Ca3BiP (Pnma) by r2SCAN+SOC (remark: The undoped crystal's own electrons and holes change the coefficient by 10 μV/K or more up to 10¹⁸ per cm³ at 900 K, and the second set's often at heavier doping and lower temperature too. Those values hang on the gap, and on giving electrons and holes the same relaxation time. r2SCAN usually makes a gap too narrow) -> intrinsic electrical conductivity divided by the relaxation time at 600 K 6.1e-05 ×10¹⁸ per Ω m s, intrinsic electrical conductivity divided by the relaxation time at 900 K 0.0046 ×10¹⁸ per Ω m s
3R-WS2, holes by HSE06+SOC -> maximum power factor per unit relaxation time (PF/τ) at 300 K 5.2 ×10¹⁰ W/(m K² s), maximum power factor per unit relaxation time (PF/τ) at 600 K 16 ×10¹⁰ W/(m K² s), maximum power factor per unit relaxation time (PF/τ) at 900 K 29 ×10¹⁰ W/(m K² s)
Cs2LiPO4 (Cmc21, no. 36), electrons by r2SCAN+SOC -> thermopower S with 1e+18 carriers/cm³ at 900 K -534 μV/K, thermopower S with 1e+19 carriers/cm³ at 900 K -337 μV/K, thermopower S with 1e+20 carriers/cm³ at 900 K -156 μV/K
tungsten oxide (WO2) (P42/mnm, no. 136) by DFT-HSE06 -> calculated E_gap 0.00 eV
SrPb2Bi intermetallic (P4/mmm, no. 123), biaxial ε_∥ = +1.6%, (110) plane by DFT-HSE06 -> calculated E_gap 0.00 eV
SrRu2GeAs (I4mm, no. 107), (100) facet, film thickness 8.5 Å by DFT-HSE06 -> calculated E_gap 0.00 eV
rubidium strontium erbium bromide (RbSrErBr6) (P-31c, no. 163) by r2SCAN+rVV10 (remark: 4f levels left out) -> calculated E_gap 5.23 eV
HfZrFeNi intermetallic (Amm2, no. 38) by RPA@r2SCAN -> enthalpy of formation -0.24 eV atom⁻¹
W18O49 (P2/m) by DFT-PBEsol -> density of electronic states g(E) within roughly 0.4 eV on either side of the Fermi level 0.188 states/eV per atom
DyMoO4Cl (C2/m, no. 12) by DFT-r2SCAN -> magnitude of the Cl quadrupole coupling constant 7.74 MHz, max. NQR freq. (Cl) 4.00 MHz
sodium lithium copper oxide (NaLiCu2O4) (P2/m, no. 10) by r2SCAN+U -> bulk modulus 81 GPa
BaCuIn2Sn (I4mm) by DFT-r2SCAN -> density of states at the Fermi energy including spin-orbit interaction 0.35 per eV per atom